DFT results

crystal  symmetry  method  remark  result
MgSnN2  I-42d  DFT-r2SCAN  -  density 5.091 g/cm³; mean distance to the nearest neighbour 2.079 Å; lattice constant a 4.830 Å; lattice constant c 9.563 Å; mean distance from the Mg site to its 4 nearest neighbours 2.096 Å
MgCrTiS₄  Imma  DFT-r2SCAN  -  density 3.08 g/cm³
ordered YGe₀.₇₅Si₀.₂₅  Pmm2  DFT-r2SCAN  -  density 5.56 g/cm³; energy above competing phases 5 meV/atom; cohesive energy 5.05 eV/atom; states at Fermi level 0.44 per eV per atom
Ac₄Ga₂PN₅  C2/c  r2SCAN+rVV10  -  density 8.41 g/cm³; energy above competing phases 122 meV/atom; cohesive energy 5.22 eV/atom
U₄Tc₇Si₆  Im3̄m  DFT-r2SCAN  -  density 10.88 g/cm³; energy above competing phases -78 meV/atom; cohesive energy 6.11 eV/atom; states at Fermi level 0.49 per eV per atom
amorphous Ge30S28Te26Se16  -  r2SCAN+rVV10  a learned potential made the glass  density 4.107 g/cm³; Young's modulus 17.938 GPa; mean coordination 2.610; mean bond length 2.415 Å; formation energy -0.146 eV/atom
Cs₂Mo₃As₃  P6̄m2  r2SCAN+rVV10  -  density 5.81 g/cm³
CaMgRh₂O₅  P6₃/mmc  DFT-r2SCAN  -  density 5.79 g/cm³; energy above competing phases 274 meV/atom; cohesive energy 4.89 eV/atom